{"compound": "Sc5GeTe5", "space_group": "C2/m, #12", "method": "vdW-DF3-opt2", "unit-cell volume (22 atoms) [Å³]": 569.6}
{"compound": "MgLiN3O6", "space_group": "R3m, #160", "method": "DFT-PBEsol", "volume of the unit cell (hexagonal axes, Z = 3) [Å³]": 371.5}
{"compound": "PbCa3", "space_group": "Pm-3m, #221", "method": "PET-MAD-S 1.6 (machine-learned potential)", "unit cell volume (Z = 1) [Å³]": 128.4}
{"compound": "TiSnPb2O6", "space_group": "Pmm2, #25", "method": "DFT-PBE", "unit cell volume (Z = 1) [Å³]": 138.4, "volume per atom [Å³]": 13.84}